Calculated properties

| formula | space group | system | functional | conduction band minimum below the vacuum level [eV] |
|---|---|---|---|---|
| Cu3VSeS3 (10-11) surface | R3m | a half-occupied layer of Cu termination above 2 S, from the bulk band edges | r2SCAN | 3.4 |
| Ba3Gd4O9 (0001) surface | R32 | Gd termination above 3 O, from the bulk band edges | HSE06 | -1.9 |
| AgCuAl2S4 (0 0 1) surface | I-42m | Cu (out of AgCu) termination above 2 S, from the bulk band edges | r2SCAN | 3.2 |